We ran r2SCAN meta-GGA on B2S4Sr (P2_1/c) and found that its conventional cell volume is 532.0 Å³ and its number of atoms in the cell is 28.
When cubic CsCdCl3 (Pm-3m) is calculated with r²SCAN+D3(BJ), the unit cell volume (5 atoms) is 143.2 Å³.
When GeNa2O4Pb (I222) is calculated with HSE06 hybrid DFT, the unit cell volume (Z = 2) is 224.7 Å³.
When NbO10Ta3 (Pmm2) is calculated with PET-OMat-S (machine-learned potential), the unit-cell volume is 179.9 Å³ and the number of atoms in the cell is 14.